Simulation summary

HSE06 with spin–orbit coupling run on monoclinic Cd1 Cu2 S2 Si1 Te2 (space group C2), electrons in the conduction band finished: maximum PF/τ at 300 K = 4.3 ×10¹⁰ W/(m K² s), maximum PF/τ at 600 K = 15 ×10¹⁰ W/(m K² s), maximum PF/τ at 900 K = 30 ×10¹⁰ W/(m K² s)
r²SCAN run on Zr2V4Al3N3 (space group C2/c) finished: V/N = 13 Å³/atom
r²SCAN run on monoclinic B1 Ba1 La1 S4 (space group P2_1/m), (10-1) surface plane, La-terminated, with 2 S beneath, from the bulk band edges finished: CBM depth below vacuum = 1.8 eV
r2SCAN+rVV10 run on anti-Th3P4-type Y4Sb3 finished: total magnetic moment per atom = 0.4 Bohr magnetons per atom
r2SCAN+rVV10 with HSE06 band edges run on Y3Ge4(001) on top of strontium fluoride (111) (remark: this method failed a lab check: a barrier's change between two metals on one substrate) finished: electron injection barrier = 1.67 eV, hole injection barrier = 7.40 eV
r2SCAN+U run on Mn3SnO8 (space group P2) finished: ΘCW = 10 K
HISS run on tetragonal Al1 Co1 Pt4 Ru2 (space group P4/mmm) (remark: not the ground state; doubtful) finished: V/N = 14 Å³/atom
r²SCAN run on Sr4GaTaO8 (space group Cmmm), at 300 K finished: heat-carrier mean free path (median) = 11 nm, median heat-carrier speed = 3.0 km s⁻¹, thermal-conductivity-weighted median phonon lifetime = 3.9 ps
LAK run on 1T-titanium disulfide finished: unit cell dimension a = 3.467 Å, cell length c = 5.974 Å; vs experiment: a = 3.407, c = 5.696 Å
r²SCAN run on YPd8Ga4 (space group I4/mmm) finished: E_form = -0.7 eV/atom
r²SCAN run on rhombohedral Al1 O2 Pd1 (space group R-3m) finished: single-crystal elastic constant C11 = 358 GPa, single-crystal elastic constant C12 = 112 GPa, single-crystal elastic constant C13 = 79.2 GPa, single-crystal elastic constant C33 = 655 GPa, single-crystal elastic constant C44 = 54.0 GPa, single-crystal elastic constant C14 = 3.2 GPa
r2SCAN+rVV10 run on P21/c LaTaO4(001) on P63/m Si3N4(10-10), fit 2 finished: W_sep = 2.81 J m⁻², closest atomic contact across the interface = 1.66 Å, interfacial dipole = -3.63 eV
mTASK run on Mn3Al2B2 (space group Cmmm), (100) surface, 4.3 Å film finished: electronic density of states near the Fermi level (within about 0.2 eV) = 0.319 states/eV per atom, near-EF spin polarization = 26.05 %, maximum site-projected spin moment = 4.232 μ_B
r²SCAN run on orthorhombic Ni5 Sb1 Zn2 (space group Cmmm) finished: bulk elastic modulus = 168 GPa
r2SCAN with HSE06 band edges run on CaSc2TiO6 (space group R3), Nb on Ti's site (remark: further charges may be stable) finished: (+1/0) level relative to the valence band maximum = 4.25 eV
r2SCAN+rVV10 run on triclinic C16H15N3OS (space group P-1) finished: energy separation ΔE to the next valence band = 0.00 eV